Simulation summary

Formula  Symmetry  Theory  Electronic DOS at the Fermi energy [per eV per atom]
Sr$_{2}$CaPd$_{6}$PtB$_{2}$  R$\bar{3}$m, rhombohedral  DFT (r2SCAN)  0.17
CaCuAl2  Cmcm  DFT (r2SCAN)  0.36